First-principles data

InGa2PAs2 [Cm], S substituting for As (next to 3 Ga and 1 In), 1 in 12
functional: DFT (PBEsol)
remark: doubtful
substitution energy E_sub: 0.18 eV

Y3SbO7 [No. 2]
functional: r2SCAN meta-GGA
one-dimensional rms displacement of Y atoms at 298 K: 0.065 Å
one-dimensional rms displacement of Sb atoms at 298 K: 0.052 Å
one-dimensional rms displacement of O atoms at 298 K: 0.079 Å

TaMo3Ge4Si4 [Pm]
functional: r2SCAN+rVV10
DOS within ~0.4 eV of EF: 0.200 states/eV per atom

LiCe3SiS7 [No. 173]
functional: r2SCAN meta-GGA
total magnetic moment per atom: 0.25 μ_B/atom

HfZrO4 [No. 7], Ga incorporated on the Hf sublattice (Ga_Hf), chemically ordered alloy
functional: HSE06 hybrid DFT
net spin magnetic moment ms at defect charge 0: 1 Bohr magnetons
net spin magnetic moment ms at defect charge -1: 0 Bohr magnetons

Ba2Pt4InSb3 [P-4m2], 121Sb Mössbauer spectrum
functional: r2SCAN meta-GGA
average isomer shift relative to InSb: 0.98 mm/s

SnSbF5 [No. 9]
functional: r2SCAN meta-GGA
hole polaron coupling constant (Froehlich alpha): 7.74
mean energy of the longitudinal polar phonons: 44 meV

Se in place of Si at the interface of Er3Si5(0001) on Si(111), 1.3×10¹⁴ per cm²
functional: HSE06 hybrid DFT
remark: this method puts another site lower; a lone dopant may differ; an idealized interface; the same calculation in r2SCAN failed its lab check
solute segregation energy ΔE_seg referenced to a bulk-like site in Si: -1.86 eV
segregation energy from bulk Er3Si5: 0.81 eV
dopant energy difference (Er3Si5 interior minus Si interior): -2.66 eV

Hf3WPd4Si4 [No. 6]
functional: DFT (PBEsol)
atomic volume: 15.3 Å3/atom

BaMg3TiN4 [No. 8], Ti-on-Mg antisite (Ti_Mg), under growth conditions most conducive to the defect, on the 2a site at (0.65, 0, 0.83)
functional: r2SCAN with HSE06 band edges
formation energy at the VBM for charge state +2: -3.64 eV
formation energy at the VBM for charge state +1: -1.20 eV
formation energy at the VBM for charge state 0: 2.04 eV
formation energy at the VBM for charge state -2: 9.00 eV

Fm-3m Ir(111)/P42/nmc ZrO2(101) interface
functional: r2SCAN+rVV10
minimum distance across the interface d_min: 2.07 Å
interface dipole barrier: 0.56 eV

Sr4RhTaO8 [Cmmm]
functional: r2SCAN meta-GGA
stiffness coefficient c11: 239 GPa
stiffness coefficient c12: 71.8 GPa
stiffness coefficient c13: 126 GPa
stiffness coefficient c22: 262 GPa
stiffness coefficient c23: 71.4 GPa
stiffness coefficient c33: 238 GPa

Sr2Sc2(B2O5)(BO3)2 [No. 2], Sr-on-Sc antisite (Sr_Sc)
functional: r2SCAN with HSE06 band edges
remark: further charges may be stable
ZPL of the conduction-band-to-defect transition (initial charge state 0): 4.90 eV
Franck–Condon shift for electron capture at charge 0: 1.27 eV
average vibrational quantum for electron capture by a centre of charge 0: 92 meV
classical energy barrier to non-radiative electron capture by the defect in charge state 0: 2.59 eV
emission maximum assuming radiative electron capture by a center of charge 0: 3.63 eV
PL band width W(300 K) for electron capture by the 0 state: 0.83 eV

Cs2CuNiCl6 [No. 139]
functional: r2SCAN+U+rVV10
ΔHf: -1.46 eV per atom

LiCu2F5 [No. 63]
functional: r2SCAN+U
total magnetic moment per atom: 0.00 μ_B/atom

Be2SnGeP4 [I-4], -1% biaxial strain in the (001) plane
functional: PBEsol+D3
theoretical smallest direct gap: 1.133 eV